DFT results

- RbCuO (I4/mmm), holes in the valence band: r²SCAN + spin-orbit coupling (remark: The undoped crystal's own electrons and holes change the coefficient by 10 μV/K or more up to 10¹⁸ per cm³ at 900 K, and the second set's often at heavier doping and lower temperature too. Those values hang on the gap, and on giving electrons and holes the same relaxation time. r2SCAN usually makes a gap too narrow; The holes are so heavy that they may hop rather than move in bands, which the calculation assumes) maximum PF/τ at 300 K 7.0 ×10¹⁰ W/(m K² s), maximum PF/τ at 600 K 5.9 ×10¹⁰ W/(m K² s), maximum PF/τ at 900 K 4.9 ×10¹⁰ W/(m K² s)